{"formula": "Rb5LiNiSi2O8", "sg": "C2/c", "xc": "r2SCAN+U", "absolute value of the nuclear quadrupole coupling constant of nickel [MHz]": 93.1, "highest-frequency Ni NQR line [MHz]": 46.5, "electric field gradient V_zz at Si [×10²¹ V/m²]": 2.62, "Si-site field-gradient asymmetry parameter": 0.28}
{"formula": "Cs5InCl6", "sg": "C2/m", "xc": "r2SCAN+rVV10", "m*_h (2° off [10−1]) [m_0]": 4.0, "m*_h (2° off [101]) [m_0]": 18, "hole mass along the b-axis [m_0]": 38}